| Compound | Space group | Method | Density of states at the Fermi energy [per eV per atom] |
|---|---|---|---|
| TaNb<sub>2</sub>Rh | Ama2, orthorhombic | r2SCAN | 0.48 |
| FeAl<sub>4</sub> | C2/c, monoclinic | r2SCAN | 0.33 |
| La2NiBi | Pnma | r²SCAN+rVV10 | 0.21 |
| Rh5Pt7 | C2/m | r2SCAN | 1.54 |
| C15 HfFe<sub>2</sub> | - | r2SCAN | 0.47 |
| La<sub>3</sub>IrAg | Pnma, orthorhombic | r2SCAN | 0.84 |
| Lu<sub>2</sub>Ni<sub>2</sub>Al | Immm, orthorhombic | r2SCAN | 0.52 |
| Li<sub>5</sub>Ca<sub>7</sub>Sn<sub>11</sub> | Cmcm, orthorhombic | r2SCAN | 0.29 |
| CaCoSi<sub>2</sub> | Cmcm, orthorhombic | r2SCAN | 0.35 |
| Ca2InGa | P4/mmm | r2SCAN | 0.45 |
| Ti2AgN | Cmcm | r2SCAN | 0.45 |
| La<sub>2</sub>Pd<sub>2</sub>Si | C2/c, monoclinic | r2SCAN | 0.31 |
| TiMoCrMn | F-43m | r2SCAN | 0.56 |
| Mg3Pd7Si4 | C2/m | r2SCAN | 0.31 |
| IrPtZnAl | P4mm, tetragonal | r2SCAN | 0.19 |
| La<sub>2</sub>NiIr<sub>3</sub>Sn<sub>4</sub> | P-4m2, tetragonal | r2SCAN | 0.59 |
| Tl<sub>2</sub>MgRh<sub>3</sub>F<sub>12</sub> | R-3m, rhombohedral | r2SCAN | 0.25 |
| Y3As2 | Pnma | r²SCAN+rVV10 | 0.44 |
| La4Si7 | C2221 | r2SCAN | 0.45 |
| FeVSe4 | Cm | r²SCAN+rVV10 | 0.28 |
| Y2Ir2Sn | C2/c | r2SCAN | 0.70 |
| TiNiAs<sub>2</sub> | Pnma, orthorhombic | r2SCAN | 0.49 |
| La<sub>6</sub>Si<sub>2</sub>AsTe<sub>3</sub> | C2/m, monoclinic | r²SCAN+rVV10 | 0.24 |
| Rb<sub>2</sub>KZnF<sub>6</sub> | I4/m, tetragonal | r2SCAN | 0.73 |
| Yb<sub>4</sub>(AsO<sub>2</sub>)<sub>2</sub>(AsO<sub>3</sub>)(AsO<sub>4</sub>) | P1, triclinic | r2SCAN | 0.65 |
| Pd7AuAs2 | I4/mmm | r2SCAN | 0.51 |
| MgAl<sub>5</sub>S<sub>8</sub> | F-43m, cubic | r2SCAN | 0.17 |
| Ti<sub>3</sub>GaN | P4/mbm, tetragonal | r2SCAN | 0.58 |
| MoFe<sub>2</sub>Pt<sub>5</sub> | Pbam, orthorhombic | r2SCAN | 0.63 |
| TaV<sub>4</sub>Sb<sub>4</sub> | I4/m, tetragonal | r2SCAN | 0.41 |
| Mg<sub>2</sub>NiZn | Imm2, orthorhombic | r2SCAN | 0.37 |
| SrCaPdPt | Amm2, orthorhombic | r2SCAN | 0.19 |